Be4P2Te (space group P42/nmc) was studied in diffusion Monte Carlo on cohesion (with LDA's fixed nodes), where its cohesive energy by diffusion Monte Carlo equals 3.54 eV per atom.